formula; symmetry; method; result
Ag5Al2; C2/c; r²SCAN; unit cell volume (28 atoms) 464.7 Å³
B2 NiSi; -; GGA-PBE; unit cell volume (Z = 1) 22.85 Å³
Cd3ZnSTe3; Amm2; r²SCAN; "unit cell volume 494.8 Å³; number of atoms in the cell 16; volume per atom 30.93 Å³"
La2GeMoN4; P-6m2; GGA-PBEsol; unit cell volume (8 atoms) 110.7 Å³
Tl5Nb2S4Cl9; Immm; r²SCAN+rVV10; "unit cell volume (40 atoms) 1024 Å³; volume per atom 25.61 Å³"
MgYAuGa; F-43m; BEEF-vdW; "unit cell volume 336.6 Å³; number of formula units Z 4"
CsAlSbH; R3m; r²SCAN+rVV10; unit cell volume (hexagonal axes, Z = 3) 347.0 Å³
ordered Cd0.6Hg0.4Te; R3m; WC; "unit cell volume (hexagonal axes) 1037 Å³; number of atoms in the cell 30"
Ag4Ge2TeS5; Cm; GGA-PBEsol; "unit cell volume 549.7 Å³; number of atoms in the cell 24; volume per atom 22.91 Å³"
Sr2MnAs2; Cmc21; r²SCAN+rVV10; "unit cell volume 550.4 Å³; number of atoms in the cell 20"
LiAl2BiO6; R3; r²SCAN+D3(BJ); "unit cell volume (hexagonal axes) 294.9 Å³; number of atoms in the cell 30; volume per atom 9.830 Å³"
Ba5CaAg4; C2/m; r²SCAN; "unit cell volume 839.8 Å³; number of formula units Z 2"
Y2Ru2O7; Fd-3m; r²SCAN; "unit cell volume 1045 Å³; number of atoms in the cell 88; volume per atom 11.88 Å³"
NbCoSi; F-43m; GGA-PBEsol; unit cell volume (Z = 4) 172.8 Å³
YNi2; P6/mmm; DFT-LDA; unit cell volume (3 atoms) 48.06 Å³
CoAlV2O8; P2; r²SCAN; "unit cell volume 108.4 Å³; number of formula units Z 1"
SrCaMgH6; P3m1; N12; "unit cell volume 96.86 Å³; number of formula units Z 1; volume per atom 10.76 Å³"
DyPt3Si2; C2/m; r²SCAN; "unit cell volume 600.1 Å³; number of formula units Z 6"
Gd4Te7; P-4m2; r²SCAN; unit cell volume (Z = 1) 342.1 Å³
TaPd; P4/nmm; vdW-DF3-opt1; "unit cell volume (Z = 2) 65.11 Å³; volume per atom 16.28 Å³"
CdSe; P42/mnm; Stillinger-Weber (force field); unit cell volume (8 atoms) 241.0 Å³
BaSi2S5; I-42m; r²SCAN; unit cell volume (32 atoms) 1020 Å³
LuAuSi; P63mc; GGA-PBEsol; "unit cell volume 112.0 Å³; number of formula units Z 2"
Mn2Ni2IrGa5; P4/mmm; r²SCAN; unit cell volume (10 atoms) 132.1 Å³
Mg5S3SeTe; R3m; r²SCANh; "unit cell volume (hexagonal axes, 30 atoms) 758.7 Å³; volume per atom 25.29 Å³"
GeC; Iba2; r²SCAN+rVV10+SOC; "unit cell volume 183.4 Å³; number of atoms in the cell 16"
Y2AsN; P4/mmm; PET-OMat-S (machine-learned potential); "unit cell volume 80.26 Å³; number of formula units Z 1; volume per atom 20.07 Å³"
B2 RuAl; Pm-3m; CHGNet 0.3.0 (machine-learned potential); "unit cell volume 26.96 Å³; number of formula units Z 1"
Al2Te4O11; Pc; HSE; "unit cell volume 489.6 Å³; number of atoms in the cell 34; volume per atom 14.40 Å³"
Ba2ZnSO6; Fm-3m; GGA-PBE; unit cell volume (40 atoms) 500.3 Å³
Au2InSn; P-6m2; GGA-PBEsol; unit cell volume (Z = 1) 88.25 Å³
stannite-type Cu2HgGeS4; -; r²SCAN+rVV10; unit cell volume (16 atoms) 313.9 Å³